InAl3As4 (space group P-43m)
functional: r2SCAN+SOC
undoped electrical conductivity over relaxation time at 900 K: 0.00018 ×10¹⁸ per Ω m s

ZrTaSr2O6 (space group R-3, rhombohedral)
functional: HSE06
remark: doubtful: it includes the strain energy of another functional's geometry
formation energy: -3.14 eV per atom

C15H9Br3N2O2 (space group P1)
functional: r2SCAN+rVV10
electron effective mass m*: 25.00 m_0

Rh7Cr3 (space group C2/m, monoclinic), (30-1) face
functional: r2SCAN
work function Φ: 4.71 eV

VCrRh (space group P4/nmm)
functional: r2SCAN
partial DOS of V 3d states at EF per eV and V atom: 0.75
partial DOS of Cr 3d states at EF per eV and Cr atom: 0.21
partial DOS of Rh 4d states at EF per eV and Rh atom: 0.66

octachloronaphthalene (C10Cl8) (space group P2_1/c, monoclinic), missing Cl atom, 4e site (0.25, 0.57, 0.26), in equilibrium with the decomposition products of the host
functional: r2SCAN+rVV10 with HSE06 band edges
charge-state 0 formation energy (EF at the VB maximum): 2.15 eV
charge-state -1 formation energy (EF at the VB maximum): 4.37 eV

Co2RhIr (space group I-4m2, tetragonal)
functional: MGGAC
theoretical energy band gap: 0.00 eV

Fe2Nb2Ta3 (space group I4/mmm, tetragonal)
functional: r2SCAN
Fe-projected spin moment magnitude from a calculation with spin-orbit coupling: 1.76 Bohr magnetons

NaRbSe (space group P4/nmm, tetragonal)
functional: r2SCAN
electron effective mass m*: 0.26 m_0

NbNi2Rh (space group Pmmn)
functional: r2SCAN
bare Drude plasma energy: 2.80 eV
minimum Drude plasma frequency over polarization directions: 2.63 eV
position of the lowest plasmon resonance: 14.60 eV
solar absorptivity of the opaque material: 38 %
VLT (10 nm film): 10 %
spectral extent of optical hyperbolicity: 0.00 eV

InAg2La5 (space group I4/mcm, tetragonal)
functional: LDA
electronic DOS in a window of about ±0.4 eV centered on the Fermi energy: 1.357 states/eV per atom

amorphous In86Zn14 oxide
functional: r2SCAN
remark: a learned potential made the glass
static relative permittivity εr: 16.589

ordered TlPbCuGe0.5Si0.5O4 (space group P-1, triclinic)
functional: r2SCAN+U
cell volume per atom: 17.8 Å3/atom

Co3NiBaO8 (space group R-3m, rhombohedral), (0001) face, outermost layer half a plane of Ba, subsurface 4 O
functional: r2SCAN
specific surface energy: 0.76 J/m^2

C2/c PrNbO4(010) on Fd-3m Si(110), fit 2
functional: r2SCAN+rVV10 with HSE06 band edges
remark: 4f levels left out
valence band lineup (PrNbO4 measured from Si): -3.85 eV
conduction band lineup (PrNbO4 measured from Si): 0.277 eV

tantalum pentafluoride (TaF5) (space group C2/m, monoclinic)
functional: r2SCAN+rVV10
Ta RMS displacement per axis at 298 K: 0.110 Å
F RMS displacement per axis at 298 K: 0.144 Å

TaLiCs2S4 (space group C2, monoclinic)
functional: r2SCAN
formation energy: -1.51 eV per atom

Y2Mo4O15 (space group P21/c), C on O's site, site 4e at 0.26 0.64 0.38
functional: r2SCAN with HSE06 band edges
remark: further charges may be stable
ZPL (e⁻ capture at q = +4): 2.43 eV
lattice relaxation energy for electron capture by the +4 charge state: 0.90 eV
PL peak position for radiative electron capture by the +4 charge state: 1.54 eV
photoluminescence linewidth at 300 K for recombination of a conduction-band electron with the defect in charge state +4: 0.56 eV

Ir2Ca2Ge2C (space group C2/m, monoclinic)
functional: r2SCAN
cell volume per atom: 18.2 Å3/atom

RhLiCs2I6 (space group P-3m1, trigonal)
functional: r2SCAN+rVV10 shifted to the HSE06 gap
theoretical energy difference ΔE (absorption onset minus band gap): 0.33 eV
direct absorption edge (α = 10 μm⁻¹): 2.55 eV
direct contribution to the absorption coefficient at 589 nm: 0.00 per μm
theoretical maximum power conversion efficiency of a 0.5 μm thick solar cell from direct absorption: 13.4 %

AlPd2Ca2 (space group C2/c, monoclinic)
functional: r2SCAN
remark: without LO-TO splitting
highest optical phonon frequency at Γ: 328 cm-1

InCu2Y (space group Pmma, orthorhombic)
functional: r2SCAN
ε″ (interband, 0.5 eV): 80
ε″ (interband, 0.75 eV): 61
ε″ (interband, 1 eV): 29
ε″ (interband, 1.25 eV): 22
ε″ (interband, 1.5 eV): 20
ε″ (interband, 2 eV): 17

In2LaSb (space group P4/mmm, tetragonal)
functional: r2SCAN+rVV10
spectral extent of optical hyperbolicity: 0.00 eV
mean ε2 over 800–2500 nm (interband only, no Drude term): 44

Ga2Ta2Hf (space group P4/mbm, tetragonal)
functional: r2SCAN
partial DOS of Hf 5d states at EF per eV and Hf atom: 0.64
partial DOS of Ta 5d states at EF per eV and Ta atom: 0.78
partial DOS of Ga 4s states at EF per eV and Ga atom: 0.006
partial DOS of Ga 4p states at EF per eV and Ga atom: 0.090